{"formula": "trigonal BiNiUO6", "sg": "P-3", "xc": "r2SCAN+U", "unit cell volume (18 atoms) [Å³]": 238.9}
{"formula": "Nb3V3O8", "sg": "Pmn21", "xc": "r2SCAN+U", "unit cell volume [Å³]": 315.0, "number of formula units Z": 2}
{"formula": "orthorhombic Mg3IrCu", "sg": "Cmcm", "xc": "r2SCAN meta-GGA", "unit-cell volume (Z = 4) [Å³]": 324.6}
{"formula": "alpha-MgH2", "xc": "r2SCAN meta-GGA", "conventional cell volume [Å³]": 60.26, "number of formula units Z": 2}
{"formula": "rutile SnO2", "xc": "B3LYP", "unit cell volume (6 atoms) [Å³]": 74.10, "volume per atom [Å³]": 12.35}
{"formula": "orthorhombic V11Mn", "sg": "Immm", "xc": "PET-OMat-S (machine-learned potential)", "unit cell volume [Å³]": 315.4, "number of formula units Z": 2, "volume per atom [Å³]": 13.14}
{"formula": "D019 Fe3Sn", "sg": "P63/mmc", "xc": "r2SCAN meta-GGA", "volume of the unit cell (8 atoms) [Å³]": 113.4}
{"formula": "hexagonal TaNbAl6", "sg": "P-6m2", "xc": "DFT (PBEsol)", "unit-cell volume [Å³]": 126.3, "number of atoms in the cell": 8}
{"formula": "PtAg4", "sg": "Im-3m", "xc": "DFT (PBEsol)", "unit-cell volume (Z = 2) [Å³]": 214.4, "volume per atom [Å³]": 21.44}
{"formula": "3C-SiC", "xc": "DFT-LDA", "unit cell volume [Å³]": 81.64, "number of formula units Z": 4, "volume per atom [Å³]": 10.20}
{"formula": "hexagonal KMgI3", "sg": "P63/mmc", "xc": "r2SCAN+rVV10", "cell volume V [Å³]": 385.7, "number of formula units Z": 2}
{"formula": "Mg14HfZr", "sg": "Pm", "xc": "r2SCAN meta-GGA", "unit cell volume [Å³]": 357.3, "number of formula units Z": 1}
{"formula": "hexagonal CuAg6Bi2", "sg": "P-62m", "xc": "DFT (PBEsol)", "unit cell volume [Å³]": 175.2, "number of atoms in the cell": 9}
{"formula": "orthorhombic As2Se5", "sg": "Fdd2", "xc": "r2SCAN+rVV10", "unit-cell volume [Å³]": 1714, "number of formula units Z": 8}
{"formula": "trigonal Zr3NbAl2C2", "sg": "P3m1", "xc": "HSE12", "conventional cell volume (8 atoms) [Å³]": 130.8}
{"formula": "monoclinic In3Al3P5As", "sg": "Cm", "xc": "DFT (PBEsol)", "volume of the conventional unit cell [Å³]": 555.9, "number of atoms in the cell": 24}
{"formula": "CaZnAgIn", "sg": "F-43m", "xc": "r2SCAN meta-GGA", "volume of the unit cell [Å³]": 333.9, "number of atoms in the cell": 16}
{"formula": "Cu2Pt2NiAl5", "sg": "Amm2", "xc": "DFT (PBEsol)", "unit cell volume (20 atoms) [Å³]": 266.3, "volume per atom [Å³]": 13.31}
{"formula": "Ti3MoAl2", "sg": "Cmmm", "xc": "DFT (PBEsol)", "unit-cell volume (12 atoms) [Å³]": 187.6, "volume per atom [Å³]": 15.64}
{"formula": "1T-TiSSe", "xc": "DFT-LDA", "unit cell volume [Å³]": 57.03, "number of formula units Z": 1}
{"formula": "rhombohedral InGa3N4", "sg": "R3m", "xc": "r2SCAN-L", "conventional cell volume (hexagonal axes, 24 atoms) [Å³]": 300.8}
{"formula": "tetragonal BaCu2As2", "sg": "I4/mmm", "xc": "DFT (PBE)", "unit cell volume [Å³]": 210.2, "number of atoms in the cell": 10}
{"formula": "hexagonal diamond Sn", "sg": "P63/mmc", "xc": "DFT (PBEsol)", "cell volume V (4 atoms) [Å³]": 138.8}
{"formula": "chalcopyrite AgGaTe2", "xc": "SOGGA", "volume of the unit cell (Z = 4) [Å³]": 470.6, "volume per atom [Å³]": 29.42}